First-principles data

[r²SCAN] SnHfCa2N4 (P2/m, No. 10): slope of Eg versus pressure = 4.5 meV/GPa, calculated change in band gap per unit volumetric strain = -0.74 eV, bulk modulus of elasticity = 166 GPa
[r²SCAN+D3] a-Se0.64Ge0.36 (remark: a learned potential made the glass): formation energy = -0.183 eV atom⁻¹
[r²SCAN+rVV10 shifted to the HSE06 gap] CsTlBr4 (P212121): static refractive index n(0) = 1.95, electronic dielectric constant = 3.82, real refractive index (589 nm) = 2.07, birefringence Δn at long wavelengths = 0.031, 589 nm birefringence = 0.030, Abbe no. = 8.9
[r²SCAN] Al2Pd3Zr3 (P63/mcm, No. 193): imaginary part of the interband dielectric function at 0.5 eV = 53, imaginary part of the interband dielectric function at 0.75 eV = 42, imaginary part of the interband dielectric function at 1 eV = 40, imaginary part of the interband dielectric function at 1.25 eV = 27, imaginary part of the interband dielectric function at 1.5 eV = 22, imaginary part of the interband dielectric function at 2 eV = 27
[r²SCAN] FeMgY (Cmcm, No. 63): ⟨q_Bader⟩(Y) = 1.40 e, ⟨q_Bader⟩(Mg) = 0.17 e, ⟨q_Bader⟩(Fe) = -1.57 e
[PBEsol] Al3CuNiPt (P3m1, No. 156), neutral Vac_Al (next to 6 Al, 3 Cu, 2 Ni and 3 Pt), periodic cell with 36 atoms: density of electronic states g(E) within roughly 0.4 eV on either side of the Fermi level = 0.257 states/eV per atom
[PBEsol+DMFT at 600 K with a fixed double counting] Heusler Co2TiSn (Fm-3m): spectral weight on magnetic ions normalised to the total at the poorer edge of the DMFT energy gap, assigned 0 if there is no gap or a broad band sets it = 0.00 %
[r²SCAN] SnAl4BaTe8 (C2, No. 5): D_calc = 4.72 g/cm^3, energy above the convex hull of competing phases = 25 meV per atom, cohesion energy = 3.46 eV atom⁻¹
[r²SCAN] NiNb3 (Cmmm, No. 65): reflectance at a wavelength of 450 nm = 54 %, reflectance at a wavelength of 550 nm = 63 %, reflectance at a wavelength of 633 nm = 70 %, reflectance at a wavelength of 650 nm = 71 %
[TPSS] NaIrS2 (P63/mmc): calculated energy band gap = 0.99 eV
[r²SCAN with HSE06 band edges] Ag2P3 (C2/m, No. 12), O_P, 4i position, fractional coordinates 0.32, 0, 0.03: no. of unpaired electrons for defect charge +1 = 0.00, no. of unpaired electrons for defect charge 0 = 1, no. of unpaired electrons for defect charge -1 = 0.00
[r²SCAN] Ca4SmO(BO3)3 (Cm) (remark: signs depend on the cell's orientation): frequency-doubling coefficient d12 = 1.82 pm/V, frequency-doubling coefficient d32 = 1.23 pm/V, frequency-doubling coefficient d13 = -1.11 pm/V, frequency-doubling coefficient d33 = -0.80 pm/V, frequency-doubling coefficient d31 = -0.45 pm/V, frequency-doubling coefficient d11 = -0.43 pm/V
[r²SCAN] CoFe3 (P4/nmm, No. 129) (remark: metallic, and in good metals electrons carry most of the heat): longitudinal wave speed cL = 6.12 km/s, S-wave velocity VS = 3.28 km/s, average sound velocity = 3.66 km/s, Debye temperature = 483 K, minimum lattice thermal conductivity κ_min = 1.4 W/mK
[HSE06] Nb2SiSe4 (P21/c, No. 14): calculated energy band gap = 0.47 eV
[HSE06] MgPdLa2Sb2O2 (P-4m2, No. 115): calculated energy band gap = 0.00 eV
[PBE0] monoclinic HfO2 (P21/c), Ca on Hf's site next to Y on Hf's site (remark: the host may rearrange around Ca_Hf–Y_Hf(0); the host may rearrange around Ca_Hf–Y_Hf(-1)): E(0/-1) - E_VBM = 1.16 eV
[r²SCAN] FeMnCuS4 (P4122, No. 91), (110) slab, terminated by half a plane of Cu, with Mn2Fe2S8 beneath: magnetic moment within the atomic spheres of the uppermost Mn atoms = 3.55 μ_B, magnetic moment within the atomic spheres of the uppermost Fe atoms = 3.09 μ_B
[r²SCAN] Ta3B2 (P4/mbm, No. 127), at 300 kelvin: cubic anharmonic force as a percentage of the harmonic force at classical thermal displacements = 9, % of heat-carrying phonon scattering from 4ph processes = 15, percentage of κ_lat carried by phonon coherences = 0.00
[r²SCAN] In4Pd2Y5 (Pbam, No. 55), (100) slab, Y-terminated, with In beneath: mean tensile surface stress (τ11 + τ22)/2 = 1.3 N/m
[r²SCAN+rVV10] CoY5Te2 (Pnma, No. 62): DOS at EF with SOC = 0.62 per eV per atom
[r²SCAN] In4CdP4Se (R3m, No. 160), shear strain of +3.6% between the [1-100] and [11-20] directions: min. optical phonon freq. at Γ (imag. as negative) = 32.44 1/cm
[PBEsol] SrLi4Sb2 (R-3m, No. 166): orientationally averaged refractive index in the long-wavelength limit = 3.097
[r²SCAN] CuPt2La2 (Immm, No. 71): DOS at EF with SOC = 0.76 per eV per atom, cohesive energy including spin-orbit coupling = 5.28 eV atom⁻¹
[r²SCAN+rVV10] In2MnSeS3 (P1, No. 1), at 600 kelvin: Λ_median of heat-carrying phonons = 42 nm, thermal-conductivity-weighted median phonon group velocity = 2.1 km/s, median phonon lifetime (heat-carrying modes) = 19 ps